Task: estimate the LDA result for PdNiGe₂ in P2₁/m, monoclinic.
Answer: unit cell volume 114.2 Å³ and number of atoms in the cell 8

Task: estimate the r2SCAN result for ZrTiC2 in R-3m.
Answer: unit cell volume (hexagonal axes) 139.4 Å³ and number of formula units Z 3

Q: What does PBEsol give for CdZn₄SeTe₄ in Imm2, orthorhombic?
A: The unit cell volume (20 atoms) is 557.6 Å³.

Task: estimate the r2SCAN result for La3Nb2Ge2 in P4/nmm.
Answer: unit cell volume (Z = 10) 1839 Å³

Q: What does r2SCAN give for eta-Hf3N2 in R-3m?
A: The unit cell volume (hexagonal axes) is 206.2 Å³ and the number of atoms in the cell is 15.

Task: estimate the r2SCAN result for Na₅W₁₄O₄₄ in P1̄, triclinic.
Answer: unit cell volume (63 atoms) 850.5 Å³ and volume per atom 13.50 Å³

Q: What does r2SCAN+rVV10 give for TaCo in P6̄m2, hexagonal?
A: The unit cell volume is 29.00 Å³ and the number of atoms in the cell is 2.

Q: What does r2SCAN give for Li₃MgCr₂Pd₁₈ in I4mm, tetragonal (remark: not the ground state)?
A: The unit cell volume (Z = 2) is 700.7 Å³.